Computed values

## YAg4Zn2(211) (#139)
DFT-r2SCAN results
work function Φ: 3.96 eV

## LaScC (Pmmn), (013) surface, ending in La over Sc and C
r2SCAN+rVV10 results
work function Φ: 2.97 eV

## MnGaGe (P4/nmm), (001) surface
DFT-r2SCAN results
work function Φ: 4.78 eV

## HfNbSi (I4/mmm), (001) surface
DFT-r2SCAN results
work function Φ: 3.20 eV

## Na11Li5Ba14N6 (F-43m), (111) surface, ending in 3 Na over 3 Li
DFT-r2SCAN results
work function Φ: 2.49 eV

## Sc4SiTe3(100) (#139), 14.2 Å thick film
GAM results
work function Φ: 3.42 eV

## TlCu2Se2(001) (#139)
DFT-r2SCAN results
work function Φ: 3.65 eV

## CaPtAs(11-20) (#187), 4.2 Å thick film
DFT-PBEsol results
work function Φ: 3.86 eV

## ScCo3C (Pm-3m), (111) surface, ending in C over ScCo3
DFT-r2SCAN results
work function Φ: 4.44 eV

## KRuPb2O6(010) (#14), 12.5 Å thick film
HSEsol results
remark: doubtful
work function Φ: 5.52 eV

## TaCo2B (P21/c), (011) surface, ending in B over Co
DFT-r2SCAN results
work function Φ: 4.69 eV

## ThAu2(10-10) (#191), outermost layer Au, subsurface Th
DFT-r2SCAN results
work function Φ: 4.55 eV

## antiperovskite Co3InN(111), outermost layer Co3In, subsurface N
DFT-r2SCAN results
work function Φ: 4.36 eV

## Li4P2O8·4H2O(001) (#14), outermost layer H (out of OH), subsurface O (out of OH), O, H, H, H, O, PO, LiO, O, 2 Li, O, LiO, PO, O, H, H, H, O, OH, OH and O
DFT-r2SCAN results
work function Φ: 6.58 eV

## TiIrGe (Pnma), (112) surface
DFT-r2SCAN results
work function Φ: 4.64 eV

## MgAg2Zn(111) (#225), outermost layer Ag, subsurface Zn
DFT-r2SCAN results
work function Φ: 4.01 eV

## MnFe3Al4(112) (#139)
DFT-r2SCAN results
work function Φ: 4.40 eV

## Ge5Se6(131) (#12), outermost layer Ge3Se3 (out of Ge5Se6), subsurface Ge5Se6
DFT-r2SCAN results
work function Φ: 4.82 eV

## GeAsTe2(001) (#47), outermost layer half a plane of GeTe, subsurface AsTe
r2SCAN+rVV10 results
work function Φ: 4.58 eV

## YB4 (P4/mbm), (221) surface
DFT-r2SCAN results
work function Φ: 3.99 eV
experiment: YB4 (phase not stated): work function = 3.2 eV (1530 to 1890 K, Richardson value, powder cathode on Ta after conditioning, thermionic emission)

## TaNb3Ru4 (P4/mmm), (100) surface, ending in half a plane of Ru over TaNb3
DFT-r2SCAN results
work function Φ: 4.04 eV

## Heusler Co2NbGa(110), outermost layer Co2NbGa, subsurface Co2NbGa
DFT-r2SCAN results
work function Φ: 4.43 eV

## NbW2Si6(110) (#139), 9.1 Å thick film
DFT-PBEsol results
work function Φ: 4.33 eV

## Ca2Cu2Si(110) (#15)
DFT-r2SCAN results
work function Φ: 2.22 eV

## La8Ge3Se5(10-11) (#166), outermost layer GeSe (out of GeSe3), subsurface 4 La
r2SCAN+rVV10 results
work function Φ: 4.38 eV

## Sc4Se3S(10-12) (#164)
DFT-r2SCAN results
work function Φ: 3.06 eV

## Pd6Ge2S (P-62m), (10-10) surface, 12.0 Å film
DFT-PBEsol results
work function Φ: 4.84 eV

## Zr2Mo3Si4(010) (#14), 13.4 Å thick film
TASK results
work function Φ: 3.14 eV

## Y8C3O(10-17) (#166), outermost layer 2 Y, subsurface 2 Y, CO and 2 Y
r2SCAN+rVV10 results
work function Φ: 3.63 eV

## Ti3AuH3 (Pm-3n), (110) surface, ending in half a plane of Au over TiH
DFT-r2SCAN results
work function Φ: 4.05 eV

## Ni2PdP(110) (#82), spin-paired calculation
DFT-r2SCAN results
work function Φ: 4.79 eV

## β1-Cu3Al(100), outermost layer CuAl, subsurface 2 Cu
DFT-r2SCAN results
work function Φ: 4.06 eV